Simulation summary

According to r2SCAN+SOC, p-type conduction in CaAl2Si2-type Mg2BaAs2 has a maximum power factor per unit relaxation time (PF/τ) at 300 K of 8.3 ×10¹⁰ W/(m K² s), a maximum power factor per unit relaxation time (PF/τ) at 600 K of 32 ×10¹⁰ W/(m K² s) and a maximum power factor per unit relaxation time (PF/τ) at 900 K of 62 ×10¹⁰ W/(m K² s).
At the HSE06 level, magnesium phosphide (MgP2) in P21/c shows a calculated energy gap of 1.5 eV.
According to r2SCAN, manganese scandium gallium sulfide (MnScGaS4) in Imma (temperature: 300) has a four-phonon scattering fraction for heat-carrying modes at 300 K from the Boltzmann transport equation with r2SCAN of 7.0 % and a r2SCAN BTE mean free path Λ50 at 50% thermal conductivity accumulation at 300 K of 112.3 nm.
According to r2SCAN+SOC, holes in La2SnO5 in Pbam has a maximum power factor per unit relaxation time (PF/τ) at 300 K of 10 ×10¹⁰ W/(m K² s), a maximum power factor per unit relaxation time (PF/τ) at 600 K of 19 ×10¹⁰ W/(m K² s) and a maximum power factor per unit relaxation time (PF/τ) at 900 K of 23 ×10¹⁰ W/(m K² s).
At the r2SCAN+rVV10 level, C6H8BaN6O8 in P-1 shows an E_hull of 9 meV atom⁻¹, a cohesive energy of 5.07 eV/atom and a theoretical density of 2.58 g/cc.
At the r2SCAN level, Ag6ZnAl5 in C2/m shows an enthalpy of formation of 0.0 eV/atom.
At the r2SCAN level, neutral V(Cu) in lanthanum copper silicide (LaCuSi) in P63/mmc (Cu-rich) shows a defect formation energy (no ionic relaxation) of 1.35 eV and a net magnetic moment change Δμ of 0.0 μB.
According to r2SCAN, Tm2H4S in R-3m has a volume per atom of 11 A^3/atom.
According to PET-OMat-S (machine-learned potential), Ge2BiGaSe5 in Cm has a frequency of the lowest Γ-point optical mode (negative values denote imaginary frequencies) of -120.5 cm⁻¹.
According to r2SCAN, MnNiAs in Pnma has a bulk elastic modulus of 125 GPa.
According to r2SCAN, LiBSe2 in I-42d (at 1.5 GPa) has a frequency of the lowest Γ-point optical mode (negative values denote imaginary frequencies) of 95.17 cm⁻¹, a one-third of the trace of the high-frequency dielectric tensor of 5.818, a polarization-averaged long-wavelength refractive index of 2.412 and a birefringence (ne − no) of 0.013.
At the r2SCAN+rVV10 level, the Sr-Rh-Au-Bi compound Sr2Rh3AuBi4 in P-4m2 shows a free-carrier plasma frequency of 3.84 eV, an RMS Fermi velocity of 4.94 ×10⁵ m/s, a ρ0λ product of 17.4 ×10⁻¹⁶ Ω m², a minimum plasma frequency of 2.07 eV, a max. plasma freq. of 4.47 eV and a resistivity × MFP along the best axis of 13.1 ×10⁻¹⁶ Ω m².